Computed values

## orthorhombic K$_2$Co$_2$PdSe$_4$ (Fmmm)
r²SCAN results
occupation n_4p per Se atom: 4.7
barycentre of the filled part of the Se 4p band referenced to the valence band edge E$_v$: -3.45 eV

## monoclinic Ti$_2$Nb$_4$C$_3$S$_3$ (C2/c)
r²SCAN results
occupation n_3p per S atom: 4.6
barycentre of the filled part of the S 3p band referenced to the Fermi energy: -5.51 eV

## orthorhombic HfFe$_6$Ga$_6$ (Immm)
r²SCAN results
occupation n_5d per Hf atom: 3.2
barycentre of the filled part of the Hf 5d band referenced to the Fermi energy: -2.64 eV
occupation n_3d per Fe atom: 6.8
barycentre of the filled part of the Fe 3d band referenced to the Fermi energy: -2.60 eV
occupation n_4s per Ga atom: 1.2
barycentre of the filled part of the Ga 4s band referenced to the Fermi energy: -6.83 eV

## monoclinic LiGaW$_2$O$_8$ (P2/c)
r²SCAN results
occupation n_4s per Ga atom: 0.5
barycentre of the filled part of the Ga 4s band referenced to the valence band edge E$_v$: -5.95 eV
occupation n_4p per Ga atom: 0.7
barycentre of the filled part of the Ga 4p band referenced to the valence band edge E$_v$: -3.96 eV
occupation n_5d per W atom: 3.0
barycentre of the filled part of the W 5d band referenced to the valence band edge E$_v$: -3.94 eV

## orthorhombic BaAgPuTe$_3$ (Cmcm)
r2SCAN+rVV10 results
occupation n_4d per Ag atom: 9.9
barycentre of the filled part of the Ag 4d band referenced to the valence band edge E$_v$: -4.74 eV
occupation n_5p per Ba atom: 6.0
barycentre of the filled part of the Ba 5p band referenced to the valence band edge E$_v$: -13.94 eV
occupation n_6d per Pu atom: 2.2
occupation n_5f per Pu atom: 5.4

## monoclinic La$_2$Pt$_6$AlGe (C2/m)
r²SCAN results
occupation n_5d per La atom: 1.8
barycentre of the filled part of the La 5d band referenced to the Fermi energy: -3.17 eV
occupation n_4f per La atom: 0.2
barycentre of the filled part of the La 4f band referenced to the Fermi energy: -2.40 eV
occupation n_5d per Pt atom: 9.0
barycentre of the filled part of the Pt 5d band referenced to the Fermi energy: -3.52 eV

## Pb3Zr2TiO9 (Cm)
r²SCAN results
occupation n_3d per Ti atom: 2.0
barycentre of the filled part of the Ti 3d band referenced to the valence band edge E$_v$: -3.12 eV
occupation n_2p per O atom: 4.9
barycentre of the filled part of the O 2p band referenced to the valence band edge E$_v$: -2.27 eV

## trigonal KInVCl$_6$ (P$\bar{3}$1c)
r2SCAN+U+rVV10 results
occupation n_3p per K atom: 6.0
barycentre of the filled part of the K 3p band referenced to the valence band edge E$_v$: -13.13 eV
occupation n_5s per In atom: 0.8
barycentre of the filled part of the In 5s band referenced to the valence band edge E$_v$: -7.88 eV
occupation n_5p per In atom: 1.4
occupation n_3d per V atom: 3.6

## LiTlCd2Br6 (C2/c)
r2SCAN+rVV10 results
occupation n_6s per Tl atom: 2.0
barycentre of the filled part of the Tl 6s band referenced to the valence band edge E$_v$: -3.38 eV
occupation n_6p per Tl atom: 0.8
occupation n_4d per Cd atom: 10
barycentre of the filled part of the Cd 4d band referenced to the valence band edge E$_v$: -7.81 eV
occupation n_4p per Br atom: 5.6

## tetragonal La$_2$Pd$_4$Ge$_3$As (P4mm)
r²SCAN results
occupation n_5d per La atom: 2.1
barycentre of the filled part of the La 5d band referenced to the Fermi energy: -2.51 eV
occupation n_4f per La atom: 0.2
barycentre of the filled part of the La 4f band referenced to the Fermi energy: -2.07 eV
occupation n_4d per Pd atom: 9.2
barycentre of the filled part of the Pd 4d band referenced to the Fermi energy: -3.34 eV

## tetragonal CaScPt (P4/nmm)
r²SCAN results
occupation n_3d per Sc atom: 1.9
barycentre of the filled part of the Sc 3d band referenced to the Fermi energy: -2.46 eV
occupation n_5d per Pt atom: 9.2
barycentre of the filled part of the Pt 5d band referenced to the Fermi energy: -3.69 eV

## monoclinic Sc$_2$Pd$_2$Ag (C2/c)
r²SCAN results
occupation n_3d per Sc atom: 1.7
barycentre of the filled part of the Sc 3d band referenced to the Fermi energy: -2.25 eV
occupation n_4d per Pd atom: 9.3
barycentre of the filled part of the Pd 4d band referenced to the Fermi energy: -3.47 eV
occupation n_4d per Ag atom: 9.7
barycentre of the filled part of the Ag 4d band referenced to the Fermi energy: -5.48 eV

## AgAl3(BO3)4 (R32)
r²SCAN results
occupation n_4d per Ag atom: 9.4
barycentre of the filled part of the Ag 4d band referenced to the Fermi energy: -2.74 eV
occupation n_3p per Al atom: 0.7
barycentre of the filled part of the Al 3p band referenced to the Fermi energy: -4.77 eV
occupation n_2p per B atom: 1.0
barycentre of the filled part of the B 2p band referenced to the Fermi energy: -4.91 eV

## hexagonal Hf$_2$Ge (P$\bar{6}$2m)
r²SCAN results
occupation n_5d per Hf atom: 3.1
barycentre of the filled part of the Hf 5d band referenced to the Fermi energy: -1.83 eV
occupation n_4s per Ge atom: 1.3
barycentre of the filled part of the Ge 4s band referenced to the Fermi energy: -9.21 eV
occupation n_4p per Ge atom: 3.1
barycentre of the filled part of the Ge 4p band referenced to the Fermi energy: -3.11 eV

## monoclinic Ba$_4$IrAg (C2/c)
r²SCAN results
occupation n_5p per Ba atom: 6.0
barycentre of the filled part of the Ba 5p band referenced to the Fermi energy: -14.25 eV
occupation n_5d per Ir atom: 8.9
barycentre of the filled part of the Ir 5d band referenced to the Fermi energy: -1.98 eV
occupation n_4d per Ag atom: 9.9
barycentre of the filled part of the Ag 4d band referenced to the Fermi energy: -4.92 eV

## triclinic Sb$_2$XeF$_{16}$ (P$\bar{1}$)
r2SCAN+rVV10 results
occupation n_5s per Sb atom: 0.6
barycentre of the filled part of the Sb 5s band referenced to the valence band edge E$_v$: -6.73 eV
occupation n_5p per Sb atom: 0.8
barycentre of the filled part of the Sb 5p band referenced to the valence band edge E$_v$: -3.40 eV
occupation n_5p per Xe atom: 2.1
barycentre of the filled part of the Xe 5p band referenced to the valence band edge E$_v$: -7.16 eV

## orthorhombic Sr$_4$ZnSn$_8$ (Pmm2)
r²SCAN results
occupation n_3d per Zn atom: 10
barycentre of the filled part of the Zn 3d band referenced to the Fermi energy: -7.73 eV
occupation n_5s per Sn atom: 1.6
barycentre of the filled part of the Sn 5s band referenced to the Fermi energy: -6.98 eV
occupation n_5p per Sn atom: 3.1
barycentre of the filled part of the Sn 5p band referenced to the Fermi energy: -2.05 eV

## triclinic C$_{13}$H$_{21}$BrMgO (P$\bar{1}$)
r2SCAN+rVV10 results
occupation n_1s per H atom: 0.7
barycentre of the filled part of the H 1s band referenced to the valence band edge E$_v$: -5.26 eV
occupation n_2p per C atom: 3.1
barycentre of the filled part of the C 2p band referenced to the valence band edge E$_v$: -4.55 eV
occupation n_2p per O atom: 4.6
barycentre of the filled part of the O 2p band referenced to the valence band edge E$_v$: -5.12 eV

## triclinic C$_{26}$H$_{22}$N$_4$O$_{10}$Zn$_2$ (P$\bar{1}$)
r2SCAN+rVV10 results
occupation n_2p per N atom: 3.3
barycentre of the filled part of the N 2p band referenced to the valence band edge E$_v$: -5.40 eV
occupation n_1s per H atom: 0.7
barycentre of the filled part of the H 1s band referenced to the valence band edge E$_v$: -5.99 eV
occupation n_3d per Zn atom: 9.9
barycentre of the filled part of the Zn 3d band referenced to the valence band edge E$_v$: -4.97 eV

## Au2InBi2 (P63/mmc)
r2SCAN+rVV10 results
occupation n_5d per Au atom: 9.6
barycentre of the filled part of the Au 5d band referenced to the Fermi energy: -4.99 eV
occupation n_5s per In atom: 1.5
barycentre of the filled part of the In 5s band referenced to the Fermi energy: -5.12 eV
occupation n_5p per In atom: 2.0
barycentre of the filled part of the In 5p band referenced to the Fermi energy: -3.38 eV

## monoclinic La$_6$InSb$_2$Te$_3$ (C2/m)
r2SCAN+rVV10 results
occupation n_5d per La atom: 2.1
barycentre of the filled part of the La 5d band referenced to the Fermi energy: -2.47 eV
occupation n_4f per La atom: 0.1
barycentre of the filled part of the La 4f band referenced to the Fermi energy: -1.93 eV
occupation n_5s per In atom: 1.2
barycentre of the filled part of the In 5s band referenced to the Fermi energy: -4.97 eV

## tetragonal YRuIr$_2$B (P4/mmm)
r²SCAN results
occupation n_4d per Y atom: 2.1
barycentre of the filled part of the Y 4d band referenced to the Fermi energy: -2.81 eV
occupation n_4d per Ru atom: 7.3
barycentre of the filled part of the Ru 4d band referenced to the Fermi energy: -2.20 eV
occupation n_5d per Ir atom: 7.9
barycentre of the filled part of the Ir 5d band referenced to the Fermi energy: -3.16 eV

## AgTcCl4 (P-1)
r2SCAN+rVV10 results
occupation n_4d per Ag atom: 9.9
barycentre of the filled part of the Ag 4d band referenced to the valence band edge E$_v$: -1.75 eV
occupation n_4d per Tc atom: 5.4
barycentre of the filled part of the Tc 4d band referenced to the valence band edge E$_v$: -3.04 eV
occupation n_3p per Cl atom: 5.4
barycentre of the filled part of the Cl 3p band referenced to the valence band edge E$_v$: -2.74 eV

## Ba3Te (R-3m)
r2SCAN+rVV10 results
occupation n_5p per Ba atom: 6.0
barycentre of the filled part of the Ba 5p band referenced to the Fermi energy: -14.74 eV
occupation n_5s per Te atom: 1.9
barycentre of the filled part of the Te 5s band referenced to the Fermi energy: -11.38 eV
occupation n_5p per Te atom: 5.4
barycentre of the filled part of the Te 5p band referenced to the Fermi energy: -3.15 eV

## tetragonal Mn$_2$Co$_2$Ir$_2$AlSi (P$\bar{4}$m2)
r²SCAN results
occupation n_3d per Mn atom: 5.7
barycentre of the filled part of the Mn 3d band referenced to the Fermi energy: -2.48 eV
occupation n_3d per Co atom: 7.9
barycentre of the filled part of the Co 3d band referenced to the Fermi energy: -1.86 eV
occupation n_5d per Ir atom: 8.2
barycentre of the filled part of the Ir 5d band referenced to the Fermi energy: -3.52 eV

## orthorhombic K$_2$VBr$_2$F$_4$ (Fmmm)
r2SCAN+U results
occupation n_2p per F atom: 5.6
barycentre of the filled part of the F 2p band referenced to the valence band edge E$_v$: -4.01 eV

## orthorhombic NbCrGa (Amm2)
r²SCAN results
occupation n_4p per Ga atom: 2.4
barycentre of the filled part of the Ga 4p band referenced to the Fermi energy: -3.60 eV

## triclinic C$_{17}$H$_{12}$Br$_2$S$_5$ (P$\bar{1}$)
r2SCAN+rVV10 results
occupation n_2p per C atom: 3.1
occupation n_1s per H atom: 0.7
barycentre of the filled part of the H 1s band referenced to the valence band edge E$_v$: -6.23 eV
occupation n_3p per S atom: 4.0
barycentre of the filled part of the S 3p band referenced to the valence band edge E$_v$: -3.48 eV
occupation n_4p per Br atom: 5.1

## tetragonal Nb$_2$Ru$_5$AlSi$_2$ (P4/mbm)
r²SCAN results
occupation n_3p per Si atom: 2.6
barycentre of the filled part of the Si 3p band referenced to the Fermi energy: -4.94 eV

## tetragonal RuAl$_5$ (I4/mcm)
r²SCAN results
occupation n_4d per Ru atom: 7.7
barycentre of the filled part of the Ru 4d band referenced to the Fermi energy: -2.68 eV
occupation n_3p per Al atom: 2.0
barycentre of the filled part of the Al 3p band referenced to the Fermi energy: -3.59 eV

## trigonal Ti$_3$VGa$_2$N$_2$ (P3m1)
r²SCAN results
occupation n_3d per Ti atom: 2.7
barycentre of the filled part of the Ti 3d band referenced to the Fermi energy: -2.67 eV
occupation n_3d per V atom: 3.7
barycentre of the filled part of the V 3d band referenced to the Fermi energy: -2.41 eV
occupation n_4s per Ga atom: 1.2
barycentre of the filled part of the Ga 4s band referenced to the Fermi energy: -6.47 eV

## monoclinic CeVF$_6$ (C2/m)
r2SCAN+U results
occupation n_2p per F atom: 5.5
barycentre of the filled part of the F 2p band referenced to the valence band edge E$_v$: -5.56 eV